Simulation summary

## PaCu2Sn (P63/mmc)
r2SCAN meta-GGA results
plasma frequency: 1.67 eV
rms Fermi velocity: 2.15 ×10⁵ m/s
resistivity times mean free path: 50.0 ×10⁻¹⁶ Ω m²
lowest plasma frequency: 1.05 eV
highest plasma frequency: 1.90 eV
resistivity times mean free path along best axis: 40.7 ×10⁻¹⁶ Ω m²

## Nb6FeAl2 (P-62m)
r2SCAN meta-GGA results
plasma frequency: 3.64 eV
rms Fermi velocity: 3.81 ×10⁵ m/s
resistivity times mean free path: 14.8 ×10⁻¹⁶ Ω m²
lowest plasma frequency: 2.26 eV
highest plasma frequency: 5.44 eV
resistivity times mean free path along best axis: 6.86 ×10⁻¹⁶ Ω m²

## Mg2AgAu (Fm-3m)
r2SCAN meta-GGA results
plasma frequency: 8.37 eV
rms Fermi velocity: 13.6 ×10⁵ m/s
resistivity times mean free path: 9.64 ×10⁻¹⁶ Ω m²

## AgCu2SiS4 (I-42m)
r2SCAN meta-GGA results
plasma frequency: 1.95 eV
rms Fermi velocity: 1.85 ×10⁵ m/s
resistivity times mean free path: 26.8 ×10⁻¹⁶ Ω m²
lowest plasma frequency: 1.75 eV
highest plasma frequency: 2.05 eV
resistivity times mean free path along best axis: 24.4 ×10⁻¹⁶ Ω m²

## SrVCoAs2 (I-4m2)
r2SCAN meta-GGA results
plasma frequency: 2.14 eV
rms Fermi velocity: 2.80 ×10⁵ m/s
resistivity times mean free path: 31.7 ×10⁻¹⁶ Ω m²
lowest plasma frequency: 1.00 eV
highest plasma frequency: 2.52 eV
resistivity times mean free path along best axis: 22.5 ×10⁻¹⁶ Ω m²

## TiOsP (P-62m)
r2SCAN meta-GGA results
plasma frequency: 2.77 eV
rms Fermi velocity: 2.16 ×10⁵ m/s
resistivity times mean free path: 15.6 ×10⁻¹⁶ Ω m²
lowest plasma frequency: 1.85 eV
highest plasma frequency: 4.01 eV
resistivity times mean free path along best axis: 7.99 ×10⁻¹⁶ Ω m²

## Ba4Au3Al (Pmm2)
r2SCAN meta-GGA results
plasma frequency: 2.80 eV
rms Fermi velocity: 4.21 ×10⁵ m/s
resistivity times mean free path: 28.3 ×10⁻¹⁶ Ω m²
lowest plasma frequency: 1.59 eV
highest plasma frequency: 3.25 eV
resistivity times mean free path along best axis: 20.9 ×10⁻¹⁶ Ω m²

## Ca2Ir2Zn3Ga (Cm)
r2SCAN meta-GGA results
plasma frequency: 3.68 eV
rms Fermi velocity: 5.39 ×10⁵ m/s
resistivity times mean free path: 21.7 ×10⁻¹⁶ Ω m²
lowest plasma frequency: 2.30 eV
highest plasma frequency: 4.29 eV
resistivity times mean free path along best axis: 17.1 ×10⁻¹⁶ Ω m²

## Nb4V3Rh (P4/mmm)
r2SCAN meta-GGA results
plasma frequency: 5.01 eV
rms Fermi velocity: 4.20 ×10⁵ m/s
resistivity times mean free path: 8.75 ×10⁻¹⁶ Ω m²
lowest plasma frequency: 4.01 eV
highest plasma frequency: 5.44 eV
resistivity times mean free path along best axis: 7.21 ×10⁻¹⁶ Ω m²

## MgRu6Ga5 (Immm)
r2SCAN meta-GGA results
plasma frequency: 5.55 eV
rms Fermi velocity: 4.51 ×10⁵ m/s
resistivity times mean free path: 8.12 ×10⁻¹⁶ Ω m²
lowest plasma frequency: 5.21 eV
highest plasma frequency: 5.92 eV
resistivity times mean free path along best axis: 7.37 ×10⁻¹⁶ Ω m²

## Ba3La3ScTe8 (R-3m)
r²SCAN+rVV10 results
plasma frequency: 2.47 eV
rms Fermi velocity: 5.03 ×10⁵ m/s
resistivity times mean free path: 40.8 ×10⁻¹⁶ Ω m²
lowest plasma frequency: 2.45 eV
highest plasma frequency: 2.49 eV
resistivity times mean free path along best axis: 40.3 ×10⁻¹⁶ Ω m²

## Sr2MgCu2 (Immm)
r2SCAN meta-GGA results
plasma frequency: 4.28 eV
rms Fermi velocity: 5.83 ×10⁵ m/s
resistivity times mean free path: 17.0 ×10⁻¹⁶ Ω m²
lowest plasma frequency: 3.32 eV
highest plasma frequency: 4.74 eV
resistivity times mean free path along best axis: 14.4 ×10⁻¹⁶ Ω m²

## YPd8Cu4 (I4/mmm)
r2SCAN meta-GGA results
plasma frequency: 3.97 eV
rms Fermi velocity: 4.90 ×10⁵ m/s
resistivity times mean free path: 16.3 ×10⁻¹⁶ Ω m²
lowest plasma frequency: 3.80 eV
highest plasma frequency: 4.28 eV
resistivity times mean free path along best axis: 13.3 ×10⁻¹⁶ Ω m²

## SrFeGa3 (Pm-3m)
r2SCAN meta-GGA results
plasma frequency: 2.22 eV
rms Fermi velocity: 3.01 ×10⁵ m/s
resistivity times mean free path: 31.4 ×10⁻¹⁶ Ω m²

## ScHf2N3 (P-3m1)
r2SCAN meta-GGA results
plasma frequency: 6.95 eV
rms Fermi velocity: 9.24 ×10⁵ m/s
resistivity times mean free path: 9.71 ×10⁻¹⁶ Ω m²
lowest plasma frequency: 6.28 eV
highest plasma frequency: 7.26 eV
resistivity times mean free path along best axis: 8.93 ×10⁻¹⁶ Ω m²

## LiEuCo4P4 (P4/mmm)
r2SCAN meta-GGA results
plasma frequency: 3.58 eV
rms Fermi velocity: 3.35 ×10⁵ m/s
resistivity times mean free path: 14.1 ×10⁻¹⁶ Ω m²
lowest plasma frequency: 3.05 eV
highest plasma frequency: 3.81 eV
resistivity times mean free path along best axis: 12.3 ×10⁻¹⁶ Ω m²